Simulation summary

VTiCs2Br6 (space group P-3m1, no. 164) was studied in r2SCAN+U, where its atomic volume equals 33.3 Å³ per atom.

Within r2SCAN, Cs2SiSb2 (space group Ibam) is found to have a density of 4.09 g/cm3, an energy above the convex hull of competing phases of 33 meV per atom and an energy of cohesion of 2.69 eV/atom.

Within PBEsol, TiZr2NbN4 (space group P-6m2) (on the lattice of HfZr2NbN4) is found to have a ρ(300 K) of 51.0 μΩ-cm.

Within r2SCAN+rVV10, Mn2Cu3O6 (space group P-1, no. 2) is found to have a max. atomic moment of 2.59 Bohr magnetons, a volume magnetization μ_0M of 0.54 T, an absolute spin polarisation at the Fermi level of 100 % and a ferromagnetic stabilization energy relative to the lowest competing magnetic order of 38.5 meV per magnetic atom.

BiTlS2 (space group R3m, no. 160) was studied in r2SCAN+rVV10, where its electron effective mass for density of states calculations equals 0.20 m₀, its electron effective mass in the lightest direction equals 0.20 m₀, its electron effective mass in the heaviest direction equals 0.26 m₀, its energy of the next band above the CBM at the same k-point, relative to the CBM equals 1.63 eV, its DOS effective mass m_d* for holes equals 0.30 m₀ and its hole effective mass in the lightest direction equals 0.27 m₀.

Within HSE06@PBE, a 2D slab of PbBrI (space group P3m1, no. 156) (layer count 1) is found to have a calculated lowest direct bandgap of 3.853 eV.

Sn3ScF9 (space group R-3, no. 148) was studied in r2SCAN+rVV10, where its min. optical phonon freq. (Γ point) equals 33 cm^-1, its highest Γ-point phonon frequency including LO–TO splitting equals 572 cm^-1 and its lowest principal value of static ε_r equals 6.70.

Within r2SCAN+D4, CdLuCCl (space group P-3m1, no. 164) is found to have a density of 7.39 g/cm3 and an energy above the convex hull of competing phases of 344 meV per atom.

Within rigid-ion Morse (force field), GeSi3O8 (space group C2/m) (+1% biaxial strain in the (100) plane) is found to have an atomic volume of 8.7 Å³ per atom.

Within r2SCAN, HgPd3KS2 (space group R-3m, no. 166) is found to have a density of 6.21 g/cm3, an energy above the convex hull of competing phases of 41 meV per atom, an energy of cohesion of 3.36 eV/atom and an electronic density of states at the Fermi level N(E_F) of 0.29 per eV per atom.

Al5B2P7 (space group Imm2) (-1.5% biaxial strain in the (001) plane) was studied in mBJ, where its CBM effective mass equals 0.41 m₀.

A (100)-oriented surface of Mg4Ca3Si4 (space group Immm, no. 71) was studied in r2SCAN (remark: on the Ca side of (100), nearest to Ca and Si), where its E_a(H2(g) dissociative adsorption, r2SCAN) equals 0.13 eV, its kinetic barrier to dissociation of surface-bound H2 with the r2SCAN meta-GGA equals 0.23 eV and its E_TS for H2 dissociation in r2SCAN equals 0.13 eV.

Mn2CoO4 (space group Imma, no. 74) was studied in r2SCAN+U+rVV10, where its density equals 5.17 g/cm3 and its energy above the convex hull of competing phases equals 42 meV per atom.

Within r2SCAN, Ti3Si (space group P63/mmc) is found to have a net spin moment of 0.00 μB per atom.

Within r2SCAN+rVV10, InNiZr (space group P-62m, no. 189) is found to have a plasma frequency along the direction where it is highest of 4.35 eV and an ω_p,max/ω_p,mid of 6.2.

Within PBEsol, RhNb (space group P63/mmc, no. 194) is found to have a formation energy of -0.03 eV/atom.